When Zr on Sc's site in BaAgScS3 [Pnma] is calculated with r²SCAN with HSE06 band edges (remark: further charges may be stable), the number of unpaired electrons (q = +1) is 0.00 and the number of unpaired electrons (q = 0) is 1. When a Zn vacancy in ZnCuAgSiTe4 [#82] is calculated with r²SCAN+rVV10 with HSE06 band edges (remark: further charges may be stable), the number of unpaired electrons (q = -1) is 1 and the number of unpaired electrons (q = -2) is 0.00. When an O vacancy in Al2GeO5 [#58] (site 4g at 0.07 0.14 0) is calculated with r²SCAN with HSE06 band edges (remark: further charges may be stable; The perfect crystal gains by a distortion that a defect or a carrier set off in another calculation, so it is probably unstable at 0 K, and these numbers are for the undistorted form), the number of unpaired electrons (q = +2) is 0.00, the number of unpaired electrons (q = +1) is 1 and the number of unpaired electrons (q = 0) is 0.00. We ran r²SCAN+rVV10 with HSE06 band edges on a Re-on-Mo substitution in MoSeS [#164] and found that its number of unpaired electrons (q = +1) is 0.00 and its number of unpaired electrons (q = 0) is 1. We ran r²SCAN with HSE06 band edges on a Pt vacancy in cooperite (PtS) and found that its number of unpaired electrons (q = 0) is 0.00, its number of unpaired electrons (q = -1) is 1 and its number of unpaired electrons (q = -2) is 0.00. When a Co-on-In substitution in InAl3Sb4 (indium aluminum antimonide) [#215] is calculated with r²SCAN+rVV10 with HSE06 band edges, the number of unpaired electrons (q = 0) is 2, the number of unpaired electrons (q = -1) is 3 and the number of unpaired electrons (q = -2) is 2. When the La self-interstitial in α-LaB3O6 is calculated with r²SCAN with HSE06 band edges, the number of unpaired electrons (q = +3) is 0.00, the number of unpaired electrons (q = +2) is 1, the number of unpaired electrons (q = +1) is 0.00, the number of unpaired electrons (q = 0) is 1 and the number of unpaired electrons (q = -1) is 2. We ran r²SCAN+rVV10 with HSE06 band edges on interstitial Cu in HfI4 [C2/c] and found that its number of unpaired electrons (q = +1) is 0.00, its number of unpaired electrons (q = 0) is 1 and its number of unpaired electrons (q = -1) is 0.00. We ran r²SCAN with HSE06 band edges on a H-on-C substitution in B4C [#8] (site 2a at 0.57 0 0.92) and found that its number of unpaired electrons (q = +1) is 0.00, its number of unpaired electrons (q = 0) is 1 and its number of unpaired electrons (q = -1) is 0.00. When a Fe-on-Nb substitution in CuNb3O8 (copper niobium oxide) [#14] (site 4e at 0.25 0.75 0.42) is calculated with r²SCAN with HSE06 band edges (remark: further charges may be stable), the number of unpaired electrons (q = -2) is 5 and the number of unpaired electrons (q = -3) is 4. When a S-on-Hg antisite in MgHg2S3 (magnesium mercury sulfide) [#36] is calculated with r²SCAN+rVV10 with HSE06 band edges (remark: further charges may be stable), the number of unpaired electrons (q = +2) is 0.00, the number of unpaired electrons (q = +1) is 1, the number of unpaired electrons (q = 0) is 0.00 and the number of unpaired electrons (q = -2) is 0.00. When V on Zn's site in brannerite-type ZnV2O6 [C2/m] is calculated with r²SCAN with HSE06 band edges, the number of unpaired electrons (q = +3) is 0.00, the number of unpaired electrons (q = +2) is 1, the number of unpaired electrons (q = +1) is 2 and the number of unpaired electrons (q = 0) is 3.